| Crystal | Symmetry | Method | Remark | Result |
|---|---|---|---|---|
| magnesium hafnium boride (Mg3HfB4) | P-6m2, #187 | r2SCAN | - | net magnetisation per formula unit 0.00 μB |
| Fe-Pd-Pt compound Fe2PdPt6 | C2/m, #12 | r2SCAN | - | net magnetisation per formula unit 8.88 μB |
| Sr4Zr3O10 | Fmm2 | r2SCAN | - | net magnetisation 0.00 μB per formula unit |
| LuRhO3 perovskite | - | r2SCAN | - | total spin moment per formula unit 0.00 μB |
| barium manganese oxide (BaMn3O4) | Cm, #8 | r2SCAN+U | - | magnetic moment 0.00 μB/formula unit |
| silver scandium telluride (AgScTe4) | P21/c, #14 | r2SCAN | - | magnetic moment per formula unit 0.00 μB |
| B2O3 | P-62m, #189 | PBE | - | net moment 0.00 μB/formula unit |
| UPt | Cmcm | BEEF-vdW | doubtful: this method may have relaxed the cell to another structure than the given one; other calculations of this phase find no net moment | magnetic moment per formula unit 1.24 μB |
| Rb-Sr-Au compound RbSrAu4 | P6/mmm, #191 | r2SCAN | - | total spin moment per formula unit 0.00 μB |
| Fe-Pt compound FePt | R-3m, #166 | r2SCAN | - | net moment per formula unit 3.31 μB |
| silver zinc fluoride (AgZnF4) | P42/m, #84 | r2SCAN | the magnetic order is undecided | net magnetisation per formula unit 1.00 μB |
| ilmenite-type NaBiO3 | - | r2SCAN+rVV10 | - | net magnetic moment 0.00 μB/formula unit |
| Ti-Nb-Co-Al compound Ti2NbCo2Al3 | Pmm2, #25 | PBE | another spin order may be lower | total spin moment 1.27 μB/formula unit |
| ZnMoO4 | P-1 | r2SCAN | - | net magnetisation 0.00 μB per formula unit |
| Ga3P4 | C2 | r2SCAN+rVV10 | - | magnetic moment 0.00 μB/formula unit |
| Th-Co-Ni compound ThCo2Ni3 | Cmmm, #65 | r2SCAN | - | net magnetic moment 3.4 μB/formula unit |